Computed values

At the r2SCAN level, orthorhombic Ge1 Ti1 V1 (space group Pmmn) shows a unit cell volume of 89.73 Å³ and a number of formula units Z of 2.

At the PBEsol level, B2 TiRh shows a unit cell volume (Z = 1) of 28.95 Å³.

At the PBEsol level, tetragonal Au2 Cd1 S4 Sn1 (space group I-42m) shows a unit cell volume of 376.8 Å³, a number of formula units Z of 2 and a volume per atom of 23.55 Å³.

According to r2SCAN, Li2BaCu2Si2 (space group R-3m) has a unit cell volume (hexagonal axes) of 396.9 Å³, a number of atoms in the cell of 21 and a volume per atom of 18.90 Å³.

At the r2SCAN level, tetragonal As1 Se1 Th1 (space group P4/nmm) shows a unit cell volume (Z = 2) of 146.6 Å³.

At the r²SCAN+rVV10 level, tetragonal Al1 Cu1 Hg1 Te4 Zn1 (space group I-4) shows a unit cell volume of 464.5 Å³ and a number of formula units Z of 2.

At the r2SCAN level, tetragonal Mg2 Sc2 Ti1 (space group I4/mmm) shows a unit cell volume of 220.7 Å³ and a number of formula units Z of 2.

At the PBEsol level, ZnGa2ZrN4 (space group R3m) shows a unit cell volume (hexagonal axes) of 281.8 Å³ and a number of atoms in the cell of 24.

According to r2SCAN, cubic N3 O1 Zr3 (space group I-43m) has a unit cell volume of 770.0 Å³, a number of formula units Z of 8 and a volume per atom of 13.75 Å³.

According to rVV10, C7H7Cl2CuN7 (space group P-1) has a unit cell volume (Z = 2) of 567.0 Å³ and a volume per atom of 11.81 Å³.

At the r²SCAN, at 300 K with vibrations level, scheelite zirconium germanate shows a unit cell volume (Z = 4) of 253.7 Å³ and a volume per atom of 10.57 Å³.

According to r²SCAN+rVV10, C11H10ClN3O (space group P-1) has a unit cell volume (52 atoms) of 507.5 Å³ and a volume per atom of 9.760 Å³.

At the r2SCAN level, rhombohedral Bi1 La1 O3 (space group R-3m) shows a unit cell volume (hexagonal axes, 30 atoms) of 554.7 Å³ and a volume per atom of 18.49 Å³.

According to PBE+D3(BJ), orthorhombic Al1 B7 N8 (space group Imm2) has a unit cell volume (32 atoms) of 310.6 Å³ and a volume per atom of 9.707 Å³.

According to r²SCAN+D3(BJ), AgC4N3 (space group Ima2) has a unit cell volume (32 atoms) of 476.1 Å³.

At the PBE level, orthorhombic Br1 Cl2 Cs1 Sr1 (space group Pnma) shows a unit cell volume (Z = 4) of 741.0 Å³.